DFT results

| formula | symmetry | system | theory | remark | result |
|---|---|---|---|---|---|
| RbVH2Cl8 | P-1, #2 | - | r2SCAN+rVV10 | - | computed Eg 1.1 eV |
| SrMgSbF | P4/nmm, #129 | - | r2SCAN shifted to the HSE06 gap | - | computed onset–gap separation (E_onset − E_gap) 1.14 eV; direct absorption edge (α = 10 μm⁻¹) 3.14 eV; linear absorption coefficient (direct transitions, 589 nm) 0.038 per μm; ideal solar cell efficiency for a 0.5 μm thick absorber with direct absorption only 6.1 % |
| Y3InTe | P21/m | - | r2SCAN+rVV10 | - | average net Bader charge per Y atom 1.27 e; average net Bader charge per In atom -2.16 e; average net Bader charge per Te atom -1.65 e |
| Ga4GeSb2Te | I-42m | Te vacancy, in the growth that favours it most | r2SCAN+rVV10 with HSE06 band edges | further charges may be stable | E_form (EF at midgap) 2.47 eV |